1. tetragonal zirconium oxysulfate (ZrO(SO4)) [I-4m2], temperature: 300: self-consistent phonons (a learned potential corrected by r2SCAN, on DFT's structure as the potential relaxed it when warm) vibrational entropy at 300 K from SCPH with an r2SCAN-corrected machine-learning potential 120.4 J/(mol K)